| Compound | Symmetry | Theory | Result |
|---|---|---|---|
| monoclinic SrAu6Ge2 | C2/m | DFT (r2SCAN) | Im ε_inter at ħω = 3 eV 10; Im ε_inter at ħω = 5 eV 5.6 |
| Ag4Au4Sn | I4/mmm | DFT (r2SCAN) | Im ε_inter at ħω = 0.5 eV 83; Im ε_inter at ħω = 0.75 eV 67; Im ε_inter at ħω = 1 eV 37; Im ε_inter at ħω = 1.25 eV 29; Im ε_inter at ħω = 1.5 eV 18; Im ε_inter at ħω = 2 eV 8.5 |
| tetragonal CaRh2GaSn | P4/nmm | DFT (r2SCAN) | Im ε_inter at ħω = 0.5 eV 80; Im ε_inter at ħω = 0.75 eV 46; Im ε_inter at ħω = 1 eV 34; Im ε_inter at ħω = 1.25 eV 25; Im ε_inter at ħω = 1.5 eV 20; Im ε_inter at ħω = 2 eV 16 |
| tetragonal Sc2RhAu | P4/mmm | DFT (r2SCAN) | Im ε_inter at ħω = 3 eV 6.9; Im ε_inter at ħω = 5 eV 8.6 |
| Cu2ZnAl | Pmm2 | DFT (r2SCAN) | Im ε_inter at ħω = 0.5 eV 40; Im ε_inter at ħω = 0.75 eV 36; Im ε_inter at ħω = 1 eV 22; Im ε_inter at ħω = 1.25 eV 9.1; Im ε_inter at ħω = 1.5 eV 6.6; Im ε_inter at ħω = 2 eV 14 |
| Co2AuTe4 | Fd-3m | DFT (r2SCAN) | Im ε_inter at ħω = 0.5 eV 1.2; Im ε_inter at ħω = 0.75 eV 23; Im ε_inter at ħω = 1 eV 28; Im ε_inter at ħω = 1.25 eV 17; Im ε_inter at ħω = 1.5 eV 17; Im ε_inter at ħω = 2 eV 15 |
| HfAuZn2 | Cmcm | DFT (r2SCAN) | Im ε_inter at ħω = 0.5 eV 39; Im ε_inter at ħω = 0.75 eV 35; Im ε_inter at ħω = 1 eV 32; Im ε_inter at ħω = 1.25 eV 33; Im ε_inter at ħω = 1.5 eV 29; Im ε_inter at ħω = 2 eV 20 |
| monoclinic Y4SnSbTe2 | P2/m | r²SCAN+rVV10 | Im ε_inter at ħω = 0.5 eV 1.8; Im ε_inter at ħω = 0.75 eV 1.4; Im ε_inter at ħω = 1 eV 3.6; Im ε_inter at ħω = 1.25 eV 6.8; Im ε_inter at ħω = 1.5 eV 8.8; Im ε_inter at ħω = 2 eV 9.6 |
| orthorhombic La2Mg3Cu9 | C222 | DFT (r2SCAN) | Im ε_inter at ħω = 0.5 eV 92; Im ε_inter at ħω = 0.75 eV 58; Im ε_inter at ħω = 1 eV 43; Im ε_inter at ħω = 1.25 eV 35; Im ε_inter at ħω = 1.5 eV 23; Im ε_inter at ħω = 2 eV 14 |
| MgVPt2 | P4/mmm | DFT (r2SCAN) | Im ε_inter at ħω = 0.5 eV 78; Im ε_inter at ħω = 0.75 eV 65; Im ε_inter at ħω = 1 eV 61; Im ε_inter at ħω = 1.25 eV 39; Im ε_inter at ħω = 1.5 eV 35; Im ε_inter at ħω = 2 eV 24 |
| cubic WGa4 | Im-3m | DFT (r2SCAN) | Im ε_inter at ħω = 0.5 eV 14; Im ε_inter at ħω = 0.75 eV 11; Im ε_inter at ħω = 1 eV 11; Im ε_inter at ħω = 1.25 eV 10; Im ε_inter at ħω = 1.5 eV 10; Im ε_inter at ħω = 2 eV 11 |
| triclinic Au5In2Ge | P1 | DFT (r2SCAN) | Im ε_inter at ħω = 0.5 eV 165; Im ε_inter at ħω = 0.75 eV 104; Im ε_inter at ħω = 1 eV 67; Im ε_inter at ħω = 1.25 eV 52; Im ε_inter at ħω = 1.5 eV 37; Im ε_inter at ħω = 2 eV 19 |
| orthorhombic BaCu2Si3 | Cmcm | DFT (r2SCAN) | Im ε_inter at ħω = 0.5 eV 33; Im ε_inter at ħω = 0.75 eV 23; Im ε_inter at ħω = 1 eV 18; Im ε_inter at ħω = 1.25 eV 22; Im ε_inter at ħω = 1.5 eV 25; Im ε_inter at ħω = 2 eV 17 |
| tetragonal Sr2Ag3ZnGa4 | P-4m2 | DFT (r2SCAN) | Im ε_inter at ħω = 3 eV 4.7; Im ε_inter at ħω = 5 eV 4.3 |
| orthorhombic Ca4AgAuN | Cmcm | DFT (r2SCAN) | Im ε_inter at ħω = 3 eV 5.0; Im ε_inter at ħω = 5 eV 3.4 |
| orthorhombic MgAgAl2 | Cmcm | DFT (r2SCAN) | Im ε_inter at ħω = 3 eV 18; Im ε_inter at ħω = 5 eV 2.3 |